Calculated properties

crystal	space group	case	method	relative change in the (001) interplanar spacing [%]
VMo8	I4/mmm, tetragonal	under biaxial strain of +0.8% in the (001) plane	r²SCAN	-0.513